DFT results

compound  symmetry  theory  result
La₃Mg₇Zn₄  C2/m  DFT (r2SCAN)  unit cell volume 663.9 Å³; number of formula units Z 2
BaTiAs₂O₈  P3̄  DFT (PBEsol)  unit cell volume (Z = 1) 171.6 Å³; volume per atom 14.30 Å³
lonsdaleite-type tin  -  BLYP  unit cell volume 158.4 Å³; number of atoms in the cell 4
ScIn₂Al₃N₆  P31m  optB88-vdW  unit cell volume (Z = 1) 157.4 Å³
K₂C₂ (potassium carbide)  I4₁/acd  DFT (r2SCAN)  unit cell volume 840.3 Å³; number of formula units Z 8
BaTa₃GaN  P4/nmm  DFT (r2SCAN)  unit cell volume 268.8 Å³; number of formula units Z 2; volume per atom 22.40 Å³
ScNaNb2O7  C2  hybrid DFT (HSE06)  unit cell volume 320.0 Å³; number of atoms in the cell 22
inverse perovskite Ba₃SiO  -  r2SCAN+rVV10  unit cell volume (20 atoms) 607.6 Å³
UIrAl  P6̄2m  r2SCAN+rVV10  unit cell volume 168.7 Å³; number of formula units Z 3; volume per atom 18.74 Å³
TaRhPt₂  Cmcm  DFT (r2SCAN)  unit cell volume (16 atoms) 242.7 Å³; volume per atom 15.17 Å³
ScGaSb₂  P6̄m2  r2SCAN+rVV10  unit cell volume 104.5 Å³; number of formula units Z 1
SrNiIn₂O₅  Pbam  r2SCAN+U  unit cell volume (Z = 4) 454.7 Å³
B19 AuCd  Pmma  DFT (r2SCAN)  unit cell volume (4 atoms) 75.24 Å³; volume per atom 18.81 Å³
A15 Ta3Ge  Pm-3n  MACE-MPA-0 (machine-learned potential)  unit cell volume (Z = 2) 133.3 Å³
PTeS₂  P1  rVV10  unit cell volume 233.1 Å³; number of atoms in the cell 8
PtRhNiAl₃  Pmmm  DFT (PBEsol)  unit cell volume 156.8 Å³; number of formula units Z 2; volume per atom 13.07 Å³
trigonal BaSi2  P-3m1  HSEsol  unit cell volume (3 atoms) 74.15 Å³; volume per atom 24.72 Å³
LiTcAs  P4/nmm  DFT (r2SCAN)  unit cell volume (6 atoms) 100.1 Å³
Na₂CoRuO₄  C2/m  PET-OMat-S (machine-learned potential)  unit cell volume 177.3 Å³; number of atoms in the cell 16; volume per atom 11.08 Å³
K₂TiF₅  Pnma  r2SCAN+U  unit cell volume (32 atoms) 485.4 Å³
CrRh₃  Pm3̄m  OFR2  unit cell volume (Z = 1) 52.72 Å³
LaHfNi  P4/nmm  DFT (PBEsol)  unit cell volume (6 atoms) 132.2 Å³
Y₆TiF₂₂  P1̄  r2SCAN+rVV10  unit cell volume 1498 Å³; number of atoms in the cell 116
famatinite-type InGa₃N₄  -  r2SCAN+rVV10  unit cell volume 195.8 Å³; number of formula units Z 2
In₃Bi₂SbS₆  Cm  DFT (LDA)  unit cell volume (Z = 2) 593.3 Å³; volume per atom 24.72 Å³
TaWSe2Te2  P-6m2  rVV10  unit cell volume (6 atoms) 147.6 Å³
AuLaO₂  P6₃/mmc  hybrid DFT (HSE06)  unit cell volume (Z = 2) 128.4 Å³
Sr₄TeSe₃  P4/mmm  SevenNet-l3i5 (machine-learned potential)  unit cell volume 264.2 Å³; number of formula units Z 1; volume per atom 33.02 Å³
CaHfO3  R-3  DFT (PBE)  unit cell volume (hexagonal axes) 414.3 Å³; number of atoms in the cell 30
YSiNO2  Imma  DFT (PBEsol)  unit cell volume (Z = 4) 190.0 Å³
rhombohedral Al4C3  R-3m  DFT (PBE)  unit cell volume (hexagonal axes, 21 atoms) 245.0 Å³; volume per atom 11.67 Å³
Zn₄SeTe₂S  P1  SevenNet-l3i5+D3(BJ) (machine-learned potential)  unit cell volume (8 atoms) 197.4 Å³